| formula | space group | system | functional | remark | result |
|---|---|---|---|---|---|
| cubic perovskite lanthanum aluminate | - | (1 1 0) face, terminated by a half layer of O over LaAlO, from the bulk band edges | HSE06 hybrid DFT | - | valence band maximum below the vacuum level 7.38 eV |
| Ag1 Eu2 Si3 | Fddd | - | r2SCAN meta-GGA | - | dNN(Si–Si) 2.34 Å; minimum silver–silicon bond distance d_min 2.48 Å; minimum europium–silicon bond distance d_min 3.16 Å |
| Lu4 S1 Se3 | Pm-3m | - | SOGGA | - | cell volume per atom 20.6 Å³ per atom |
| Co1 Mn2 Po3 | I-4m2 | - | r2SCAN meta-GGA | - | ΔHf -0.08 eV per atom |
| MgTeO4 | P2/c | O vacancy, site 4g at 0.24 0.12 0.59, in equilibrium with the phases into which the crystal would decompose | r²SCAN with HSE06 band edges | further charges may be stable | midgap formation energy 1.12 eV |
| Ag3 F6 Sr1 | Cmmm | - | r2SCAN meta-GGA | - | net magnetization 0.00 μB per atom |
| Ba3 In1 O9 Ti2 | P-3m1 | - | HSE06 hybrid DFT | - | computed bandgap Eg for a single spin orientation 4.70 eV |
| Co1 Sn8 | P-62m | - | r2SCAN meta-GGA | - | Co 3d orbital occupancy per atom 8.1; mean energy of the filled cobalt 3d states measured from the Fermi level -1.49 eV; Sn 5s orbital occupancy per atom 1.6; mean energy of the filled tin 5s states measured from the Fermi level -6.67 eV; Sn 5p orbital occupancy per atom 2.4; mean energy of the filled tin 5p states measured from the Fermi level -3.39 eV |
| Ba2CdIn | Fm-3m | - | PET-OMAD-S (machine-learned potential) | - | ΔHf -0.35 eV per atom |
| P6/mmm LaCu2(10-11) on Pmc21 AlGaN2(110) [wurtzite (10-10)], fit 2 | - | - | r²SCAN+rVV10 | - | shortest film–substrate distance 2.32 Å; dipole-induced potential shift at the interface -1.53 eV |
| Gd3 Ni2 Rh2 Si4 | Immm | - | r2SCAN meta-GGA | - | N(EF) 0.45 per eV per atom |
| MgNb3S6 | P6322 | - | r2SCAN meta-GGA | - | Nb 4d orbital occupancy per atom 4.1; S 3p orbital occupancy per atom 4.6; mean energy of the filled sulfur 3p states measured from the Fermi level -3.62 eV |
| TaPt8Zn2 | C2/m | - | r2SCAN meta-GGA | - | Ta 5d PDOS at EF (states/eV/Ta atom) 0.73; Pt 5d PDOS at EF (states/eV/Pt atom) 0.70; Zn 3d PDOS at EF (states/eV/Zn atom) 0.014 |
| Ca6Bi2PS | P21/c | - | HSE06 hybrid DFT | - | computed energy band gap 0.00 eV |
| Ti2TaVGe2 | P-4m2 | - | HSE06 hybrid DFT | - | cell volume per atom 15.8 Å³ per atom |
| C26H32N4NiO4P2S4 | P-1 | - | r²SCAN+rVV10 | - | a-axis hole effective mass 31 m₀ |
| Li1 Sm2 Te5 Y1 | C2/m | - | r²SCAN+rVV10 | 4f moments left out | net magnetization 0.00 μB per atom |
| BaSr2Ca4 | P3m1 | - | r2SCAN meta-GGA | - | cell volume per atom 50.1 Å³ per atom |
| melilite-type Ba2MgGe2O7 | - | Al replacing Mg (Al_Mg), in the growth environment that most promotes this defect | r²SCAN with HSE06 band edges | - | midgap formation energy -0.99 eV |
| As3 Ni2 Ti4 | Amm2 | - | r2SCAN meta-GGA | - | R at λ = 450 nm 48 %; R at λ = 550 nm 49 %; R at λ = 633 nm 50 %; R at λ = 650 nm 51 % |
| Fe1 I6 Mn2 | C2/m | - | r²SCAN+U+rVV10 | - | minimum iron–iodine bond distance d_min 2.84 Å; minimum manganese–iodine bond distance d_min 2.90 Å |
| H1 O1 S1 Y1 | P2_1/m | - | r2SCAN meta-GGA | - | shear modulus of elasticity 34 GPa; Young modulus 89 GPa |
| F6 Pd1 Y1 | P-1 | - | r2SCAN meta-GGA | - | elastic stiffness constant C24 -11.8 GPa; elastic stiffness constant C25 -4.4 GPa; elastic stiffness constant C26 -0.8 GPa; elastic stiffness constant C34 -0.4 GPa; elastic stiffness constant C35 -3.9 GPa; elastic stiffness constant C36 0.3 GPa |
| La1 Pt2 Si1 Sn1 | P4/nmm | - | r2SCAN meta-GGA | metallic, and in good metals electrons carry most of the heat | bulk-to-shear modulus ratio 3.29; longitudinal sound velocity 4.10 km s⁻¹; transverse elastic wave velocity vt 1.91 km s⁻¹; mean sound velocity vm 2.15 km s⁻¹; ΘD 234 K; amorphous limit of the lattice thermal conductivity 0.59 W/m·K |